Calculated properties

According to r2SCAN, Y2NbN3 in P63/mmc has a unit cell volume of 155.0 Å³ and a number of formula units Z of 2.
According to r2SCAN, Sr3GaN3 in P63/m has a unit cell volume of 268.4 Å³, a number of formula units Z of 2 and a volume per atom of 19.17 Å³.
According to r²SCAN+U, LiMn(O2)(PO4) in C2/m has a unit cell volume (36 atoms) of 380.5 Å³.
At the r2SCAN level, Sc3ZnO in Pm-3m shows a unit cell volume (5 atoms) of 82.10 Å³.